First-principles data

At the r2SCAN+D3(BJ) level, PtVS3Se (P3m1) (remark: another spin order may be lower) shows a total spin moment of 1.03 μB/formula unit. According to r2SCAN+rVV10, MgCa2Te3 (P63/mcm) has a total magnetic moment of 0.00 μB/formula unit. At the r2SCAN+rVV10 level, gadolinium tritelluride (Cmcm) shows a net magnetic moment of 0.00 μB/formula unit. According to GGA-PBE, Ru2LaKO6 (P4/mmm) (remark: doubtful; another spin order may be lower) has a total spin moment per formula unit of 0.98 μB. According to r²SCAN, Ag3PO4 (R3c) has a net magnetic moment of 0.00 μB/formula unit. According to r2SCAN+rVV10, IrSiTe (P21/c) has a total spin moment of 0.00 μB per formula unit. At the r2SCAN+U level, Na12Co4TaO28C4P3 (P1) shows a total magnetic moment of 0.00 μB per formula unit. According to r²SCAN, Cr2Ti2ZrN5 (R3m) (remark: doubtful; another spin order may be lower) has a magnetic moment per formula unit of 4.52 μB. According to r²SCAN, NbLaAsO (P4/nmm) has a magnetic moment per formula unit of 0.00 μB. According to MS2, HgRu3C (R-3m) (remark: another spin order may be lower) has a magnetic moment of 1.84 μB/formula unit. At the r2SCAN+D4 level, CdBiO2I (P21/m) shows a magnetic moment per formula unit of 0.00 μB. At the LDA level, Al2CrMnO4Cl4 (Fmm2) (remark: another spin order may be lower) shows a net magnetic moment of 7.00 μB/formula unit. According to r²SCAN, Hf4Nb2O13 (Ima2) has a total spin moment of 0.00 μB per formula unit. At the r²SCAN level, TiAlLaSrO6 (Pmmm) shows a magnetic moment of 0.00 μB per formula unit. At the r²SCAN level, platinum(II) sulfide (P6222) shows a total magnetic moment of 0.00 μB/formula unit. At the r²SCAN level, potassium superoxide (C2/c) (remark: the magnetic order is undecided) shows a total magnetic moment of 0.00 μB per formula unit. According to r2SCAN+rVV10, Mn12SiGe3 (Pm-3m) (remark: doubtful: the cells may be in different spin or electronic states, so their differences needn't come from the stated change; another spin order may be lower) has a total magnetic moment of 28.59 μB/formula unit. According to r²SCAN, BiSc2Tm (P4/mmm) (remark: 4f moments left out) has a magnetic moment per formula unit of 3.06 μB. At the r²SCAN level, magnesium dichromate (Pa-3) shows a magnetic moment per formula unit of 0.00 μB. At the r²SCAN level, VCrAlO7 (P21/c) shows a total spin moment of 0.00 μB/formula unit. According to GGA-PBEsol, Co2Fe3 (P4/mmm) has a magnetic moment per formula unit of 11.30 μB. At the r2SCAN+rVV10 level, silver(I) dichromate (C2/m) shows a net moment per formula unit of 0.00 μB. According to r2SCAN+U, MoTa2O6 (P-31m) has a total magnetic moment of 0.00 μB per formula unit. According to PBE+U, VNi3Li2O8 (P2/c) (remark: another spin order may be lower) has a net moment per formula unit of 3.00 μB.